Computed values

[r²SCAN] Hf6RuSn2 in P-62m: E_hull = 20 meV atom⁻¹, crystal binding energy relative to isolated atoms = 6.09 eV/atom, DOS at the Fermi level = 0.81 per eV per atom, bare linear specific-heat coefficient γb = 17.10 mJ/(mol K²), calculated density = 12.34 g/cm3, spin-orbit-corrected formation energy per atom = -0.433 eV/atom
[PBEsol+DMFT] Zn2PdY3 in P4/mmm, uniaxial [001] strain of -2.4%: electronic heat capacity coefficient = 9.336 mJ/(mol K²)
[r²SCAN] PtNi2Si4 in R-3m: E_hull = 2 meV atom⁻¹, crystal binding energy relative to isolated atoms = 5.29 eV/atom, DOS at the Fermi level = 0.25 per eV per atom, bare linear specific-heat coefficient γb = 4.13 mJ/(mol K²), calculated density = 7.43 g/cm3, spin-orbit-corrected formation energy per atom = -0.478 eV/atom
[r2SCAN+rVV10] VPu3Rb3S8 in R-3m: E_hull = 52 meV atom⁻¹, crystal binding energy relative to isolated atoms = 4.63 eV/atom, DOS at the Fermi level = 0.50 per eV per atom, bare linear specific-heat coefficient γb = 17.8 mJ/(mol K²), calculated density = 5.10 g/cm3, spin-orbit-corrected formation energy per atom = -1.746 eV/atom
[r²SCAN] V4NbB6 in Cmmm: E_hull = 15 meV atom⁻¹, crystal binding energy relative to isolated atoms = 6.53 eV/atom, DOS at the Fermi level = 0.32 per eV per atom, bare linear specific-heat coefficient γb = 8.4 mJ/(mol K²), calculated density = 6.01 g/cm3
[PBEsol+DMFT] CoPrC2 in Cc (remark: doubtful: the k-mesh, or the interpolation on it, may be too coarse): electronic heat capacity coefficient = 2.232 mJ/(mol K²)
[r²SCAN] Pd3Te2 in Cmcm: S_vib at 50 K = 39.0 J/(mol K), S_vib at 100 K = 98.5 J/(mol K), S_vib at 200 K = 176.0 J/(mol K), S_vib at 298 K = 224.0 J/(mol K), S_vib at 600 K = 310.0 J/(mol K), S_vib at 1000 K = 373.5 J/(mol K)
[PBEsol+DMFT] Cu3PtRh3 in R3m: electronic heat capacity coefficient = 27.944 mJ/(mol K²)
[r²SCAN] Au2ZnAl2 in Pmmn: E_hull = 20 meV atom⁻¹, crystal binding energy relative to isolated atoms = 3.46 eV/atom, DOS at the Fermi level = 0.25 per eV per atom, bare linear specific-heat coefficient γb = 2.90 mJ/(mol K²), calculated density = 9.91 g/cm3, spin-orbit-corrected formation energy per atom = -0.390 eV/atom
[PBEsol+DMFT] GaRh2Hf in Immm: electronic heat capacity coefficient = 2.480 mJ/(mol K²)
[r²SCAN] NbO2F in Cc: S_vib at 50 K = 5.6 J/(mol K), S_vib at 100 K = 22.0 J/(mol K), S_vib at 200 K = 57.2 J/(mol K), S_vib at 298 K = 85.6 J/(mol K), S_vib at 600 K = 146.0 J/(mol K), S_vib at 1000 K = 194.8 J/(mol K)
[r²SCAN] InTlRh2Li4 in P-4m2: E_hull = 9 meV atom⁻¹, crystal binding energy relative to isolated atoms = 3.04 eV/atom, DOS at the Fermi level = 0.34 per eV per atom, bare linear specific-heat coefficient γb = 6.40 mJ/(mol K²), calculated density = 7.35 g/cm3, spin-orbit-corrected formation energy per atom = -0.341 eV/atom